Computed values

thortveitite-type Zn2P2O7 by HSE06+BSE → lowest direct exciton binding energy 0.957 eV, refractive index n at 589 nm with electron-hole interaction 1.780